amorphous Hf0.51La0.49O1.75 by r2SCAN+rVV10 (remark: a learned potential made the glass) → electronic dielectric constant ε_el 4.28, static dielectric constant κ 23.1